| Compound | Space group | Theory | Result |
|---|---|---|---|
| Ca-Ag-Al compound Ca2Ag3Al5 | Ibam | DFT (r2SCAN) | energy above the ground-state hull 44 meV atom⁻¹; crystal binding energy relative to isolated atoms 3.34 eV atom⁻¹; N(EF) 0.41 per eV per atom; Sommerfeld parameter γ from the bare DOS at EF 9.6 mJ/(mol K²); D_calc 4.35 g/cm3 |
| Ag2TeO4 | Fddd | DFT (r2SCAN) | energy above the ground-state hull 120 meV atom⁻¹; crystal binding energy relative to isolated atoms 3.33 eV atom⁻¹; N(EF) 0.04 per eV per atom; Sommerfeld parameter γ from the bare DOS at EF 0.70 mJ/(mol K²); D_calc 6.27 g/cm3; formation energy E_f calculated with spin–orbit coupling (SOC) -0.548 eV atom⁻¹ |
| strontium magnesium platinum germanide Sr2MgPt4Ge3 | P-4m2 | DFT (r2SCAN) | energy above the ground-state hull 39 meV atom⁻¹; crystal binding energy relative to isolated atoms 4.84 eV atom⁻¹; N(EF) 0.53 per eV per atom; Sommerfeld parameter γ from the bare DOS at EF 12.6 mJ/(mol K²); D_calc 9.97 g/cm3; formation energy E_f calculated with spin–orbit coupling (SOC) -0.846 eV atom⁻¹ |
| Y-Sc-Rh compound YSc4Rh2 | P2_1/m | DFT (r2SCAN) | energy above the ground-state hull 90 meV atom⁻¹; crystal binding energy relative to isolated atoms 4.99 eV atom⁻¹; N(EF) 0.99 per eV per atom; Sommerfeld parameter γ from the bare DOS at EF 16.31 mJ/(mol K²); D_calc 5.14 g/cm3 |
| Ni4(PO4)3 | I-42d | r2SCAN+U | energy above the ground-state hull 42 meV atom⁻¹; N(EF) 0.36 per eV per atom; Sommerfeld parameter γ from the bare DOS at EF 16.0 mJ/(mol K²); D_calc 4.45 g/cm3 |
| ScMg12 | I4/mmm | DFT (r2SCAN) | energy above the ground-state hull 56 meV atom⁻¹; crystal binding energy relative to isolated atoms 1.84 eV atom⁻¹; N(EF) 0.42 per eV per atom; Sommerfeld parameter γ from the bare DOS at EF 12.9 mJ/(mol K²); D_calc 1.86 g/cm3 |
| francium chromium telluride FrCr5Te8 | C2/m | r2SCAN+rVV10 | energy above the ground-state hull 0.0 meV atom⁻¹; N(EF) 0.20 per eV per atom; Sommerfeld parameter γ from the bare DOS at EF 6.7 mJ/(mol K²); D_calc 6.44 g/cm3; formation energy E_f calculated with spin–orbit coupling (SOC) -0.579 eV atom⁻¹ |
| Fe-Pd compound FePd7 | Fm-3m | DFT (r2SCAN) | energy above the ground-state hull 38 meV atom⁻¹; crystal binding energy relative to isolated atoms 4.24 eV atom⁻¹; N(EF) 1.03 per eV per atom; Sommerfeld parameter γ from the bare DOS at EF 19.36 mJ/(mol K²); D_calc 11.33 g/cm3 |